[r²SCAN] K(H3PO4)(H2PO4) (P21/c, #14): mean Bader basin volume (K) = 20.4 Å³, mean Bader basin volume (H) = 1.3 Å³, mean Bader basin volume (P) = 2.8 Å³, mean Bader basin volume (O) = 18.1 Å³
[r2SCAN+rVV10] C13H11NO4 (P-1): mean Bader basin volume (C) = 9.2 Å³, mean Bader basin volume (H) = 6.0 Å³, mean Bader basin volume (O) = 15.9 Å³, mean Bader basin volume (N) = 16.5 Å³
[r²SCAN] TiMoAs (P-62m, #189): mean Bader basin volume (Ti) = 10.4 Å³, mean Bader basin volume (Mo) = 17.3 Å³, mean Bader basin volume (As) = 18.7 Å³